Calculated properties

cubic YNiBi (110)/cubic LiZnP (110)
functional: r2SCAN+rVV10 with HSE06 band edges
valence offset (film less substrate): 0.81 eV
conduction offset (film less substrate): -0.82 eV

cubic SrZrO3 (110)/cubic InP (110)
functional: r2SCAN+rVV10 with HSE06 band edges
valence offset (film less substrate): -2.85 eV
conduction offset (film less substrate): 0.613 eV

cubic YNiBi (110)/hexagonal MoTe2 (0001)
functional: r2SCAN+rVV10 with HSE06 band edges
valence offset (film less substrate): 0.87 eV
conduction offset (film less substrate): -0.12 eV

cubic InAs (110)/orthorhombic Ca2Ge (011)
functional: r2SCAN+rVV10 with HSE06 band edges
valence offset (film less substrate): -0.764 eV
conduction offset (film less substrate): -1.17 eV

Fm-3m HfO2(111) on P-3m1 ZrS2(0001)
functional: r2SCAN+rVV10 with HSE06 band edges
valence offset (film less substrate): -0.13 eV
conduction offset (film less substrate): 3.63 eV

Im-3 CoSb3(110) on I-42d CuInTe2(110)
functional: r2SCAN+rVV10 with HSE06 band edges
valence offset (film less substrate): 0.37 eV

HfO2 (210) (Pca2_1)/rhombohedral CaPtF6 (01-12)
functional: r2SCAN+rVV10 with HSE06 band edges
valence offset (film less substrate): 1.01 eV
conduction offset (film less substrate): 2.40 eV

cubic K2O (111)/cubic Li2O (111)
functional: r2SCAN+rVV10 with HSE06 band edges
valence offset (film less substrate): 2.32 eV
conduction offset (film less substrate): -1.13 eV